According to DFT-r2SCAN, TaHf2Sc3N6 (C2/m) has a magnitude of CQ(Ta) of 116 MHz and a highest-frequency Ta NQR line of 22.8 MHz.
At the DFT-r2SCAN level, Ga3La (P63/mmc) shows a magnitude of CQ(Ga) of 5.74 MHz and a highest-frequency Ga NQR line of 3.02 MHz.
At the r2SCAN+rVV10 level, Ga2Tl3NaI6 (C2/m) shows a magnitude of CQ(Ga) of 1.26 MHz and a highest-frequency Ga NQR line of 0.647 MHz.
According to r2SCAN+rVV10, RbNa2BiI6 (R3) has a magnitude of CQ(Bi) of 14.9 MHz and a highest-frequency Bi NQR line of 2.49 MHz.
At the DFT-r2SCAN level, marcasite-type RuSb2 shows a magnitude of CQ(Sb) of 331 MHz and a highest-frequency Sb NQR line of 92.3 MHz.
At the DFT-r2SCAN level, Mg2SrP2 (P-3m1) shows a magnitude of CQ(Mg) of 1.10 MHz, a highest-frequency Mg NQR line of 0.330 MHz, an electric field gradient Vzz at P of 0.11 ×10²¹ V/m² and a (Vxx − Vyy)/Vzz at the P site of 0.00.
According to DFT-r2SCAN, Au3InAl (P21/m) has a magnitude of CQ(Al) of 3.48 MHz and a highest-frequency Al NQR line of 0.988 MHz.
According to DFT-r2SCAN, Mg2ScLa (P4/mmm) has a magnitude of CQ(Sc) of 6.88 MHz, a highest-frequency Sc NQR line of 1.47 MHz, an electric field gradient Vzz at Mg of -0.28 ×10²¹ V/m², a (Vxx − Vyy)/Vzz at the Mg site of 0.00, a magnitude of CQ(Mg) of 1.36 MHz and a highest-frequency Mg NQR line of 0.407 MHz.